First-principles data

Calculations on FePoBr6 (space group P-1, no. 2) with r2SCAN+U+rVV10 yield an absolute value of the spin moment μS at the Fe site (SOC included) of 3.65 Bohr magnetons.
Calculations on PbH4Se (space group Cmcm, no. 63) with r2SCAN+rVV10 yield an E_hull of 65 meV/atom, a cohesive energy of 2.69 eV atom⁻¹, a density ρ of 4.70 g/cc and a ΔEf with SOC of -0.133 eV atom⁻¹.
Calculations on PdCoBiO6 (space group P-31c, no. 163) with r2SCAN+U yield a worst-axis ρ0λ of 295 ×10⁻¹⁶ Ω m².
Calculations on NaSr3TaO6 (space group R-3c) with r²SCAN yield a number of electrons in occupied 5d states per Ta atom of 2.4, an occupied Ta 5d band center relative to the valence band maximum of -3.02 eV, a number of electrons in occupied 2p states per O atom of 5.2 and an occupied O 2p band center relative to the valence band maximum of -1.48 eV.
With r²SCAN, we obtain for Al2PdIrNi2Ti2 (space group P-4m2, no. 115) a stiffness coefficient c11 of 293 GPa, a stiffness coefficient c12 of 101 GPa, a stiffness coefficient c13 of 179 GPa, a stiffness coefficient c33 of 206 GPa, a stiffness coefficient c44 of 104 GPa and a stiffness coefficient c66 of 23.0 GPa.
With r²SCAN, we obtain for ordered Ti3In0.5Ga0.5 (space group Pm-3, no. 200) a size of the In NMR quadrupolar coupling CQ of 2.89 MHz, a highest In NQR frequency of 0.466 MHz, an electric field gradient Vzz at Ga of 0.18 ×10²¹ V/m², an asymmetry parameter of the electric field gradient at Ga of 0.85, a size of the Ga NMR quadrupolar coupling CQ of 0.743 MHz and a highest Ga NQR frequency of 0.414 MHz.
Calculations on AlGa2Au2 (space group P63/mmc, no. 194) with r²SCAN yield a formation energy from the elements of -0.3 eV atom⁻¹.
With r²SCAN, we obtain for ZnCo2Zr (space group Fm-3m, no. 225) an average volume per atom of 13 Å³/atom.
With GGA-PBEsol, we obtain for CuBaPSe4 (space group I-4, no. 82) a bulk elastic modulus of 30 GPa.
With r²SCAN, we obtain for Fe9Nb2Sc (space group R-3m, no. 166) an electric field gradient Vzz at Sc of 2.63 ×10²¹ V/m², an asymmetry parameter of the electric field gradient at Sc of 0.00, a size of the Sc NMR quadrupolar coupling CQ of 14.0 MHz, a highest Sc NQR frequency of 3.00 MHz, an electric field gradient Vzz at Nb of 2.07 ×10²¹ V/m² and an asymmetry parameter of the electric field gradient at Nb of 0.00.
Calculations on CdHgPBr (space group Pmma, no. 51) with r2SCAN+rVV10 yield a formation energy from the elements of -0.4 eV atom⁻¹.
Calculations on Li on Ca's site in CaY2ZrO6 (space group R3) (in the growth that favours it most) with r2SCAN with HSE06 band edges yield a formation energy (EF = Eg/2) of -0.06 eV.
With HSE, we obtain for Ca10O25As6 (space group P-6, no. 174) a calculated direct band gap of 3.86 eV and a calculated SOC-corrected band gap of 3.86 eV.
With HSE, we obtain for Fe2FrSe3 (space group Cmcm, no. 63) a calculated bandgap of 2.2 eV.
Calculations on ZrSi2 on Si(001), with segregated Sn with r²SCAN yield a γ_int of 0.99 J/m2.
Calculations on a Bi-on-Ge substitution (4-fold site) in ordered SnGe1.5Si0.5N4 (space group Imm2, no. 44) (substituted fraction x = 1/6) with HSE12s yield a calculated widest band gap in the vicinity of the Fermi level of 0.462 eV and a calculated highest occupied to lowest unoccupied eigenvalue gap of 0.000 eV.
With HSE, we obtain for IrTi (space group Cmmm, no. 65) (ε_biax = -1.5% in the (001) plane) an average DOS within approximately ±0.2 eV of the Fermi level of 0.359 states/eV per atom, a mean Fermi speed of 4.047 10⁵ m/s, a strain energy of 11.97 meV/atom and a mean in-plane stress (negative in compression) of -8.775 GPa.
Calculations on electrons in La3RhO6 (space group R-3) with HSE06 + spin-orbit coupling (remark: The electrons are so heavy that they may hop rather than move in bands, which the calculation assumes) yield a Seebeck coefficient S at T = 600 K and doping concentration 1e+18 cm⁻³ of -804 μV/K, a Seebeck coefficient S at T = 600 K and doping concentration 1e+19 cm⁻³ of -606 μV/K, a Seebeck coefficient S at T = 600 K and doping concentration 1e+20 cm⁻³ of -407 μV/K and a Seebeck coefficient S at T = 600 K and doping concentration 1e+21 cm⁻³ of -205 μV/K.
Calculations on tetragonal ZrSiS (001)/orthorhombic TlF3 (010) with r2SCAN+rVV10 (remark: this method failed a lab check: work of separation) yield an interface separation energy of 1.27 J/m2.
With r2SCAN+rVV10, we obtain for cubic RbI (100)/rhombohedral LaAlO3 (11-20) an interface separation energy of 0.58 J/m2, a smallest cross-interface atomic separation of 2.71 Å and an interface dipole of -0.82 eV.
With r²SCAN, we obtain for Ba3YHf2O9 (space group P-3m1) an electric field gradient Vzz at Y of -1.32 ×10²¹ V/m², an asymmetry parameter of the electric field gradient at Y of 0.00, an electric field gradient Vzz at Hf of 1.22 ×10²¹ V/m², an asymmetry parameter of the electric field gradient at Hf of 0.00, a size of the Hf NMR quadrupolar coupling CQ of 99.3 MHz and a highest Hf NQR frequency of 21.3 MHz.
Calculations on Hg2SiSe2S2 (space group P1, no. 1) with GGA-PBEsol (remark: doubtful) yield a mean clamped-ion dielectric constant of 8.877 and a n_avg (long-wavelength limit, mean over directions) of 2.979.
Calculations on D022 niobium trialuminide with PET-OMAD-S (machine-learned potential) yield a bulk elastic modulus of 115 GPa.
With r2SCAN+rVV10, we obtain for Pm-3m NiAl(110) on P6/mmm HfB2(11-20) an interface separation energy of 3.63 J/m2, a smallest cross-interface atomic separation of 2.04 Å and a contact potential of 0.374 eV.